formula; symmetry; method; result
GeV4S8; F-43m; DFT-r2SCAN; "mean on site force constant (Ge) 206 N/m; mean on site force constant (V) 187 N/m; mean on site force constant (S) 149 N/m"
Cs4MnSe4; Ccce; r²SCAN+rVV10; "mean on site force constant (Cs) 26 N/m; mean on site force constant (Mn) 190 N/m; mean on site force constant (Se) 62 N/m"
SnHfSr2O6; #14; DFT-r2SCAN; "mean on site force constant (Sr) 107 N/m; mean on site force constant (Hf) 393 N/m; mean on site force constant (Sn) 441 N/m; mean on site force constant (O) 187 N/m"
ZrSi2; #62; DFT-r2SCAN; "mean on site force constant (Zr) 204 N/m; mean on site force constant (Si) 147 N/m"
Zn2FeRh3O8; R-3m; r²SCAN+U; "mean on site force constant (Zn) 151 N/m; mean on site force constant (Fe) 209 N/m; mean on site force constant (Rh) 514 N/m; mean on site force constant (O) 236 N/m"
Sn2Cd2AsP3; #5; r²SCAN+rVV10; "mean on site force constant (Cd) 93 N/m; mean on site force constant (Sn) 180 N/m; mean on site force constant (As) 153 N/m; mean on site force constant (P) 158 N/m"
defect chalcopyrite Ga2HgTe4; -; r²SCAN+rVV10; "mean on site force constant (Hg) 65 N/m; mean on site force constant (Ga) 124 N/m; mean on site force constant (Te) 108 N/m"
Ta2BaO6; #162; DFT-r2SCAN; "mean on site force constant (Ba) 74 N/m; mean on site force constant (Ta) 516 N/m; mean on site force constant (O) 230 N/m"